Simulation summary

With SCC-DFTB (tight binding), we obtain for Ag [Fm-3m] (-0.75% biaxial strain in the (111) plane) a calculated Eg of 0.00 eV. As measured, unstrained Ag (Fm-3m) has a band gap of 0 eV (a metal, no gap).
Calculations on I4/mmm Pr2O2Te(103) on Fd-3m Ge(110), fit 3 with r2SCAN+rVV10 yield an interfacial work of separation of 1.02 J/m2, a shortest nearest-neighbor distance across the interface of 1.89 Å and an interface dipole of -1.04 eV.
Calculations on tetragonal magnesium dicarbide [P42/mnm, #136] with r²SCAN yield a shear elastic modulus of 29.2 GPa, a Young's modulus (Y) of 78.4 GPa, a Poisson's ratio (μ) of 0.34, a ρ of 2.10 g/cm³, a bulk modulus under hydrostatic loading of 79.5 GPa and a universal anisotropy index A^U of 5.6. As measured, it has a density of 2.07 g/cm³ (tetragonal).
Calculations on a substitutional La impurity at the Ba site (La_Ba) in rhombohedral NiBa3O4 [R-3c, #167] (1 out of 12) with WC yield a net spin magnetization integrated over the cell of 7 Bohr magnetons and a max. atomic spin moment ms of 1.242 Bohr magnetons.
With r2SCAN+rVV10, we obtain for trigonal TcTl2Cl6 [P-3m1, #164] a formation energy relative to the convex hull of 23 meV atom⁻¹, an E_coh of 3.35 eV per atom, a ρ of 5.20 g/cm³ and a ΔHf (incl. SOC) of -1.170 eV per atom.
Calculations on F-43m SiC(110) on R-3 ZnSnF6(01-12) with r2SCAN+rVV10 yield an interfacial work of separation of 1.90 J/m2, a shortest nearest-neighbor distance across the interface of 1.64 Å and an interface dipole of -0.15 eV.
With r2SCAN+rVV10, we obtain for the Au(111)/YNbO4(010) interface a shortest nearest-neighbor distance across the interface of 2.56 Å and an interface dipole of 0.569 eV.
With r²SCAN, we obtain for tetragonal SnIn7Sr2 [P-4m2, #115] an electric field gradient Vzz at Sr of 0.94 ×10²¹ V/m², an EFG asymmetry parameter η at the Sr site of 0.41, an abs(CQ) for Sr of 6.95 MHz, a Sr NQR frequency ν_NQR (highest line) of 1.14 MHz, an electric field gradient Vzz at Sn of -11.8 ×10²¹ V/m² and an EFG asymmetry parameter η at the Sn site of 0.00.
Calculations on hexagonal Sn3Mg2O8 [P63mc, #186] with r²SCAN yield a Kurtz–Perry effective second-harmonic generation coefficient dKP of 0.66 pm/V, a max. d_SHG (all polarizations parallel) of 1.56 pm/V and a nonlinear optical Miller delta δM of 0.042 pm/V.
Calculations on AgZn2GaSe4 [I-42m] (-1.2% uniaxial strain along [110]) with PET-OMat-S+D3(BJ) (machine-learned potential) yield a cell volume per atom of 23.6 Å3/atom.
Calculations on SrVMoO6 [P1] (at 300 K) with r2SCAN+U yield a lattice thermal conductivity κL of an individual 100 nm crystallite along the a axis of 3.0 W/mK, a b-axis lattice thermal conductivity of a single 100 nm grain of 2.9 W/mK and a c-axis lattice thermal conductivity of a single 100 nm grain of 1.5 W/mK.
With r²SCAN, we obtain for SrLaON [R3m] a Sr-projected ⟨ωph⟩ of 135 cm^-1, a La-projected ⟨ωph⟩ of 130 cm^-1, an O-projected ⟨ωph⟩ of 256 cm^-1 and a N-projected ⟨ωph⟩ of 343 cm^-1.
Calculations on Tl3LaNp2Se6 [C2/m] with HSE yield a calculated Eg of 1.82 eV.
With evGW0 from r2SCAN, we obtain for trigonal CdMg4Te5 [P3m1, #156] an evGW0 direct band gap of 3.12 eV.
With r2SCAN+rVV10, we obtain for orthorhombic ZnCa11Sb9 [Iba2, #45] a heat of formation of -1.15 eV per atom.
Calculations on a F interstitial defect neighboring a substitutional B impurity at the Si site (F_i–B_Si) in low quartz (silicon(IV) oxide) with r²SCAN (remark: B_Si–F_i(-2) is lower with its parts further apart; B_Si–F_i can rearrange into a lower defect) yield a (2-/-) defect level above the top of the valence band of 3.43 eV.